Crystal & Space group & Functional & Result \\
\hline
YLaH$_2$O$_4$ & No. 6 & MACE-MPA-0 (machine-learned potential) & volume of the unit cell (Z = 1) 99.99 Å³ \\
NaCN & No. 160 & hybrid DFT (HSE06) & cell volume (hexagonal axes, 9 atoms) 148.4 Å³ \\
calcite-type InBO3 & R-3c & DFT (r2SCAN) & cell volume (hexagonal axes, 30 atoms) 314.7 Å³ \\
PTeO5 & Pnma & DFT (r2SCAN) & volume of the unit cell (Z = 4) 362.9 Å³ \\